Calculated properties

compound, space group, system, theory, full-matrix-element hole mobility along the axis where it is largest [cm2/V·s], "μh ⊥ c (tetragonal, trigonal or hexagonal) [cm2/V·s]", "μh along c (tetragonal, trigonal or hexagonal) [cm2/V·s]", product of the hole mobility and the 3/2 power of the relative DOS effective mass [cm2/V·s], hole transport relaxation time τh [fs], abs(S) at nh = 10¹⁸ cm⁻³ (same model) [uV/K]
tetragonal ordered Mg0.25Cd0.75Se, No. 121, carriers: holes, "PBEsol, with HSE06's band energies", 37, 37, 36, 47, 19, 500